Computed values

compound	space group	case	method	result
bismuth aluminum selenide (BiAl2Se4)	P4/nnc	at 300 K	r²SCAN+rVV10	median mean free path of heat carriers 61 nm; median v_g (heat carriers) 1.8 km s⁻¹; median relaxation time τ of the heat carriers 43 ps
germanium diselenide	Fdd2	-	r²SCAN+rVV10 and r²SCAN	C11 46.0 GPa; C12 11.1 GPa; C13 16.3 GPa; C22 59.2 GPa; C23 7.9 GPa; C33 24.1 GPa